First-principles data

Be2TeO5 (space group C2/c, monoclinic) by r2SCAN meta-GGA → volume of the conventional unit cell 312.3 Å³, number of formula units Z 4, volume per atom 9.760 Å³
Fe5O6 (space group P21/c, monoclinic) by r2SCAN+U → volume of the conventional unit cell (44 atoms) 447.9 Å³
PdPtNiSi3 (space group R3m) by PET-OMat-S (machine-learned potential) → volume of the conventional unit cell (hexagonal axes, Z = 3) 271.4 Å³
SnAsBr (space group P3m1, trigonal) by rVV10 → volume of the conventional unit cell (Z = 1) 87.90 Å³, volume per atom 29.30 Å³
Ti3Al2N5 (space group C2/m) by r2SCAN meta-GGA → volume of the conventional unit cell (20 atoms) 180.9 Å³
BaHgSiTe4 (space group I222, orthorhombic) by r2SCAN meta-GGA → volume of the conventional unit cell (Z = 2) 512.1 Å³
H2GeMoO6 (space group R-3, rhombohedral) by DFT (PBE) → volume of the conventional unit cell (hexagonal axes, 30 atoms) 247.0 Å³, volume per atom 8.232 Å³
Ca2BiInS5 (space group Cmc21, orthorhombic) by r2SCAN meta-GGA → volume of the conventional unit cell 851.7 Å³, number of atoms in the cell 36, volume per atom 23.66 Å³